monoclinic In2Hf2O7 in C2/m, no. 12
functional: r²SCAN
unit cell volume: 330.2 Å³
number of atoms in the cell: 22

monoclinic CsNa2TaSe3S in Cm, no. 8
functional: r²SCAN
unit cell volume: 515.9 Å³
number of atoms in the cell: 16
volume per atom: 32.24 Å³

rhombohedral TlAlPAs in R3m, no. 160
functional: GGA-PBEsol
unit cell volume (hexagonal axes, Z = 6): 597.2 Å³

Na2PbF6 in P42/mnm
functional: r²SCAN+rVV10
unit cell volume (Z = 2): 262.1 Å³
volume per atom: 14.56 Å³

BaS in F-43m
functional: LDA
unit cell volume (Z = 4): 324.2 Å³

cubic Li2CuGe in F-43m, no. 216
functional: MACE-MPA-0 (machine-learned potential)
unit cell volume: 214.3 Å³
number of atoms in the cell: 16

monoclinic NbMo3Se6Te2 in Cm, no. 8
functional: r²SCAN+D3(BJ)
unit cell volume (24 atoms): 530.8 Å³

orthorhombic CsPu2Cl7 in Cmmm, no. 65
functional: r²SCAN+rVV10
unit cell volume: 652.6 Å³
number of formula units Z: 2

SrAl6 in P4/mmm
functional: r²SCAN
unit cell volume (Z = 1): 154.4 Å³
volume per atom: 22.05 Å³

tetragonal TaNb5Fe2 in I4/mmm, no. 139
functional: HSE
unit cell volume: 267.0 Å³
number of atoms in the cell: 16

wurtz-stannite Cu2CdSiS4
functional: r²SCAN+rVV10
unit cell volume: 301.6 Å³
number of formula units Z: 2

LaPt6Sb in P4/mmm
functional: GGA-PBEsol
unit cell volume: 138.0 Å³
number of atoms in the cell: 8
volume per atom: 17.25 Å³

orthorhombic InGaAlP3 in Pmm2, no. 25
functional: GGA-PBEsol
unit cell volume (Z = 2): 262.4 Å³
volume per atom: 21.86 Å³

tetragonal Hf5Mo4Fe in P4/mmm, no. 123
functional: GGA-PBEsol
unit cell volume: 172.0 Å³
number of formula units Z: 1

rhombohedral CuSnO3 in R-3, no. 148
functional: GGA-PBEsol
unit cell volume (hexagonal axes, Z = 6): 337.9 Å³

triclinic SrAl2(SeO3)4 in P-1, no. 2
functional: r²SCAN
unit cell volume: 504.6 Å³
number of formula units Z: 2
volume per atom: 13.28 Å³

In2Ga5P4As3 in Cm
functional: GGA-PBEsol
unit cell volume (28 atoms): 631.9 Å³
volume per atom: 22.57 Å³

tetragonal LuSF in P4/nmm, no. 129
functional: GGA-PBEsol
unit cell volume (6 atoms): 89.74 Å³
volume per atom: 14.96 Å³

orthorhombic LiNi3Cu3Sn in Amm2, no. 38
functional: r²SCAN
unit cell volume (Z = 2): 196.5 Å³
volume per atom: 12.28 Å³

tetragonal Cs5Co2F12 in P4/m, no. 83
functional: r²SCAN+U
unit cell volume: 392.7 Å³
number of atoms in the cell: 19
volume per atom: 20.67 Å³

hexagonal CuZn2Al6 in P-62m, no. 189
functional: HISS
unit cell volume: 139.0 Å³
number of atoms in the cell: 9

rhombohedral BeZn4Se4Te in R3m, no. 160
functional: GGA-PBEsol
unit cell volume (hexagonal axes, 30 atoms): 670.0 Å³

tetragonal ZrPdAuIn in P4mm, no. 99
functional: GGA-PBE
unit cell volume: 78.83 Å³
number of formula units Z: 1

tetragonal ZrPt4Au4 in I4/mmm, no. 139
functional: r²SCAN
unit cell volume: 300.9 Å³
number of formula units Z: 2
volume per atom: 16.71 Å³